With r2SCAN, we obtain for Cd5MgS3Se3 (No. 156) a density of 4.769 g/cm³, a mean distance to the nearest neighbour of 2.563 Å, a lattice constant a of 4.226 Å, a lattice constant c of 20.70 Å and a mean distance from the Mg site to its 4 nearest neighbours of 2.535 Å.

Calculations on amorphous In0.08Ge0.28Te0.59Se0.05 with r²SCAN+rVV10 (remark: a learned potential made the glass) yield a density of 5.464 g/cm³, a Young's modulus of 23.551 GPa, a mean coordination of 2.883, a mean bond length of 2.714 Å and a formation energy of -0.036 eV/atom.

Calculations on Rb6Ba14P6SI14 (P-3) with r2SCAN yield a density of 4.09 g/cm³, an energy above competing phases of 7 meV/atom and a cohesive energy of 3.58 eV/atom.

With r2SCAN, we obtain for PdRuO2 (C2/m) (no spin) a density of 8.66 g/cm³, a cohesive energy of 4.73 eV/atom and a states at Fermi level of 0.468 per eV per atom.

Calculations on tin(II) oxide carbodiimide (No. 56) with r²SCAN+rVV10 yield a density of 4.93 g/cm³, an energy above competing phases of 60 meV/atom and a cohesive energy of 4.93 eV/atom.

Calculations on amorphous Ge30Se52Te13S5 with r²SCAN+rVV10 (remark: a learned potential made the glass) yield a density of 4.278 g/cm³, a Young's modulus of 16.190 GPa, a mean coordination of 2.607, a mean bond length of 2.413 Å and a formation energy of -0.162 eV/atom.

Calculations on LiMn11Ge11O33(CO3) (P1) with HSE06 yield a density of 4.64 g/cm³ and an energy above competing phases of 28 meV/atom.

Calculations on Hf2O6Ti (No. 15) with r2SCAN yield a density of 8.15 g/cm³, an energy above competing phases of 46 meV/atom and a cohesive energy of 7.43 eV/atom.